CaBe$_2$P$_2$ (#164) | HSE06 + SOC | intrinsic electrical conductivity divided by the relaxation time at 900 K: 0.0034 ×10¹⁸ per Ω m s
K2Pu2SnS6 (C2/m) | r²SCAN+rVV10 | formation energy: -1.53 eV atom⁻¹
Pd3Te2 (Cmcm) | r²SCAN+rVV10 | bulk modulus B$_0$: 122 GPa
Li$_2$PdRh$_2$O$_6$ (#12) | r²SCAN | calculated direct band gap: 0.76 eV
P-421c Pd4Se(100) on I4/mmm OsAl2(110) | r²SCAN+rVV10 | minimum atom–atom distance between film and substrate: 2.32 angstrom | interface dipole barrier: 0.118 eV
CoAl$_5$Te$_3$O$_{18}$ (#12) | r²SCAN, from the elastic constants | compressional wave speed in the polycrystal: 8.75 km/s | polycrystalline transverse sound velocity: 5.12 km/s | Debye temperature θ$_D$ calculated from elastic constants: 785 K
HfZr2Fe2Pd2As4 (Pm) | r²SCAN | stiffness coefficient c$_{44}$: 60.9 GPa | stiffness coefficient c$_{55}$: 54.5 GPa | stiffness coefficient c$_{66}$: 81.8 GPa | stiffness coefficient c$_{15}$: -1.5 GPa | stiffness coefficient c$_{25}$: -4.2 GPa | stiffness coefficient c$_{35}$: -10.2 GPa
FePt2Cu (P4/mmm) | PBEsol | magnetic moment: 0.86 μB/atom